Calculated properties

a-Si64N31H5 (at.%, 2.608 g/cc)
functional: r2SCAN+rVV10
remark: a learned potential made the glass
vibrational entropy at 300 K: 1.70 k_B per atom
zero-point vibrational energy: 93.4 meV per atom

a-As21Se79
functional: r2SCAN+rVV10
remark: a learned potential made the glass
vibrational entropy at 300 K: 5.23 k_B per atom
zero-point vibrational energy: 25.1 meV per atom

a-(Al2O3)0.399(SiO2)0.35(MgO)0.252
functional: r2SCAN+rVV10
remark: a learned potential made the glass
vibrational entropy at 300 K: 1.66 k_B per atom
zero-point vibrational energy: 92.3 meV per atom

a-Ni50Ta10B40 (at.%)
functional: r2SCAN
remark: a learned potential made the glass
vibrational entropy at 300 K: 2.68 k_B per atom
zero-point vibrational energy: 60.1 meV per atom

a-Si0.62Mg0.17Y0.11B0.1O1.255N0.314
functional: r2SCAN+rVV10
remark: a learned potential made the glass
vibrational entropy at 300 K: 1.72 k_B per atom
zero-point vibrational energy: 99.1 meV per atom

amorphous Hf61Zr32Y7 oxide
functional: r2SCAN+rVV10
remark: a learned potential made the glass
vibrational entropy at 300 K: 2.38 k_B per atom
zero-point vibrational energy: 67.2 meV per atom

amorphous Fe34Co28Si14P24 alloy
functional: r2SCAN
remark: a learned potential made the glass
vibrational entropy at 300 K: 3.10 k_B per atom
zero-point vibrational energy: 45.2 meV per atom

a-(Al2O3)0.667(B2O3)0.238(ZrO2)0.095
functional: r2SCAN+rVV10
remark: a learned potential made the glass
vibrational entropy at 300 K: 1.54 k_B per atom
zero-point vibrational energy: 100 meV per atom

amorphous As20Te60S13Se7
functional: r2SCAN+rVV10
remark: a learned potential made the glass
vibrational entropy at 300 K: 5.59 k_B per atom
zero-point vibrational energy: 22.0 meV per atom

amorphous Ti65Hf35 oxide
functional: r2SCAN+rVV10
remark: a learned potential made the glass
vibrational entropy at 300 K: 2.16 k_B per atom
zero-point vibrational energy: 72.7 meV per atom

a-Ag19Se81
functional: r2SCAN+rVV10
remark: a learned potential made the glass
vibrational entropy at 300 K: 5.47 k_B per atom
zero-point vibrational energy: 22.0 meV per atom

a-(Al2O3)0.8(Y2O3)0.2
functional: r2SCAN+rVV10
remark: a learned potential made the glass
vibrational entropy at 300 K: 1.79 k_B per atom
zero-point vibrational energy: 85.1 meV per atom

a-(In2O3)0.613(SiO2)0.387
functional: r2SCAN+rVV10
remark: a learned potential made the glass
vibrational entropy at 300 K: 2.44 k_B per atom
zero-point vibrational energy: 71.8 meV per atom

amorphous Si67Ba33 oxide
functional: r2SCAN+rVV10
remark: a learned potential made the glass
vibrational entropy at 300 K: 2.29 k_B per atom
zero-point vibrational energy: 87.9 meV per atom

a-Ge23Te30Se47
functional: r2SCAN+rVV10
remark: a learned potential made the glass
vibrational entropy at 300 K: 5.23 k_B per atom
zero-point vibrational energy: 24.9 meV per atom

amorphous Ga94Hf6 oxide
functional: r2SCAN+rVV10
remark: a learned potential made the glass
vibrational entropy at 300 K: 2.27 k_B per atom
zero-point vibrational energy: 71.4 meV per atom

a-Sb10Se90 (at.%)
functional: r2SCAN+rVV10
remark: a learned potential made the glass
vibrational entropy at 300 K: 5.45 k_B per atom
zero-point vibrational energy: 23.3 meV per atom

a-(SiO2)0.947(B2O3)0.053
functional: r2SCAN+rVV10
remark: a learned potential made the glass
vibrational entropy at 300 K: 1.66 k_B per atom
zero-point vibrational energy: 107 meV per atom

a-Ge31Sb14Se55
functional: r2SCAN+rVV10
remark: a learned potential made the glass
vibrational entropy at 300 K: 5.00 k_B per atom
zero-point vibrational energy: 25.3 meV per atom

amorphous Ni74Si6B20 alloy
functional: r2SCAN
remark: a learned potential made the glass
vibrational entropy at 300 K: 3.01 k_B per atom
zero-point vibrational energy: 49.6 meV per atom

a-(SiO2)0.883(B2O3)0.117
functional: r2SCAN+rVV10
remark: a learned potential made the glass; the cells have voids
vibrational entropy at 300 K: 1.66 k_B per atom
zero-point vibrational energy: 110 meV per atom

a-(SiO2)0.72(B2O3)0.177(Al2O3)0.043(BaO)0.061
functional: r2SCAN+rVV10
remark: a learned potential made the glass
vibrational entropy at 300 K: 1.78 k_B per atom
zero-point vibrational energy: 108 meV per atom

a-(HfO2)0.505(SiO2)0.263(ZrO2)0.179(Al2O3)0.053
functional: r2SCAN+rVV10
remark: a learned potential made the glass
vibrational entropy at 300 K: 2.18 k_B per atom
zero-point vibrational energy: 78.9 meV per atom

amorphous Bi61Ta39 oxide
functional: r2SCAN+rVV10
remark: a learned potential made the glass
vibrational entropy at 300 K: 3.07 k_B per atom
zero-point vibrational energy: 58.6 meV per atom

amorphous Zr94Al6 oxide
functional: r2SCAN+rVV10
remark: a learned potential made the glass
vibrational entropy at 300 K: 2.21 k_B per atom
zero-point vibrational energy: 69.4 meV per atom

a-(La2O3)0.667(ZrO2)0.217(HfO2)0.117
functional: r2SCAN+rVV10
remark: a learned potential made the glass
vibrational entropy at 300 K: 3.08 k_B per atom
zero-point vibrational energy: 51.2 meV per atom

a-(Al2O3)0.75(P2O5)0.25
functional: r2SCAN+rVV10
remark: a learned potential made the glass
vibrational entropy at 300 K: 1.64 k_B per atom
zero-point vibrational energy: 97.3 meV per atom

a-Ge8Te32Se60
functional: r2SCAN+rVV10
remark: a learned potential made the glass
vibrational entropy at 300 K: 5.52 k_B per atom
zero-point vibrational energy: 22.3 meV per atom

amorphous La81Al19 oxide
functional: r2SCAN+rVV10
remark: a learned potential made the glass
vibrational entropy at 300 K: 2.97 k_B per atom
zero-point vibrational energy: 55.4 meV per atom

a-Ge44Te22Se11S23
functional: r2SCAN+rVV10
remark: a learned potential made the glass
vibrational entropy at 300 K: 4.74 k_B per atom
zero-point vibrational energy: 28.8 meV per atom

a-Zr0.67Lu0.33O0.734N0.734
functional: r2SCAN+rVV10
remark: a learned potential made the glass
vibrational entropy at 300 K: 2.50 k_B per atom
zero-point vibrational energy: 64.8 meV per atom

a-(In2O3)0.351(ZnO)0.649
functional: r2SCAN+rVV10
remark: a learned potential made the glass
vibrational entropy at 300 K: 2.79 k_B per atom
zero-point vibrational energy: 58.1 meV per atom